First-principles data

Calculations on Sr6Si2Bi [Immm, #71] with r²SCAN yield an energy above hull of 76 meV/atom, a cohesive energy of 3.05 eV/atom, a density of 4.04 g/cm³ and a formation energy with spin-orbit coupling of -0.552 eV/atom.
With r²SCAN, we obtain for Sc3O3(AsO4) [R3m, #160] an energy above hull of 61 meV/atom, a cohesive energy of 6.21 eV/atom and a density of 3.57 g/cm³.
With r²SCAN+rVV10, we obtain for Rb2Cd2InCl7 [I4/mmm] an energy above hull of 46 meV/atom, a cohesive energy of 2.99 eV/atom and a density of 3.61 g/cm³.
Calculations on Nd12C6I17 [C2/c] with r²SCAN+rVV10 (remark: 4f levels left out) yield an energy above hull of 0.0 meV/atom and a density of 5.63 g/cm³.
With r²SCAN+U, we obtain for AcCrRuO6 [C2, #5] an energy above hull of 33 meV/atom, a density of 6.50 g/cm³ and a formation energy with spin-orbit coupling of -2.280 eV/atom.
Calculations on Sr9Cu2Zn4O14 [C2/m, #12] with r²SCAN yield an energy above hull of 2 meV/atom, a cohesive energy of 4.77 eV/atom and a density of 5.21 g/cm³.
Calculations on Ba4CeTh3As8 [R-3m, #166] with r²SCAN+rVV10 yield an energy above hull of 7 meV/atom, a cohesive energy of 5.11 eV/atom, a density of 6.56 g/cm³ and a formation energy with spin-orbit coupling of -1.565 eV/atom.
With r²SCAN, we obtain for SrSmAlO4 [I4mm, #107] (remark: 4f levels left out) an energy above hull of 8 meV/atom and a density of 6.44 g/cm³.
Calculations on Cs2KMg2Br7 [I4/mmm] with r²SCAN+rVV10 yield an energy above hull of 45 meV/atom, a cohesive energy of 3.25 eV/atom and a density of 3.84 g/cm³.
With r²SCAN, we obtain for Pm2GaSbO7 [Imma] (remark: 4f levels left out) an energy above hull of 8 meV/atom, a density of 7.06 g/cm³ and a formation energy with spin-orbit coupling of -2.742 eV/atom.
With r²SCAN, we obtain for RbAmO2 [R-3m, #166] an energy above hull of 0.0 meV/atom, a cohesive energy of 4.72 eV/atom, a density of 8.12 g/cm³ and a formation energy with spin-orbit coupling of -2.590 eV/atom.
Calculations on K4Nd3TbSe8 [R-3m, #166] with r²SCAN+rVV10 yield an energy above hull of 2 meV/atom and a density of 4.77 g/cm³.
With r²SCAN+rVV10, we obtain for Cs2AgNp3S8 [P1, #1] an energy above hull of 100 meV/atom, a cohesive energy of 4.65 eV/atom and a density of 4.99 g/cm³.
Calculations on Sr2Se3 [C2/c, #15] with r²SCAN+rVV10 yield an energy above hull of 79 meV/atom, a cohesive energy of 4.23 eV/atom and a density of 4.86 g/cm³.
With r²SCAN+U, we obtain for SrVF4 [C2/c] an energy above hull of 60 meV/atom and a density of 4.09 g/cm³.